Computed values

As measured, GaP (phase not stated) at ambient pressure has a hole mass of 0.6 m_e (4 K). wurtzite GaP (at 2 GPa) was studied in DFT (LDA), where its hole mass (harmonic mean over directions) equals 0.262 m_e.
CdF<sub>4</sub>N<sub>4</sub>Zn (#12) was studied in HSE06+D3(BJ) (remark: doubtful), where its hole mass (harmonic mean over directions) equals 4.066 m_e.